Simulation summary

With r2SCAN+rVV10, we obtain for amorphous Ga0.17Se0.83 (remark: a learned potential made the glass; its conductivities tend to be high) a Cahill-Pohl minimum thermal conductivity at 300 K of 0.28 W/(m K), a Cahill-Pohl minimum thermal conductivity at high temperature of 0.28 W/(m K), a longitudinal speed of sound of 2.27 km/s and a transverse speed of sound of 1.26 km/s. Calculations on Hf2Nb2CN (Cmmm) with HSE yield a calculated band gap of 0.00 eV.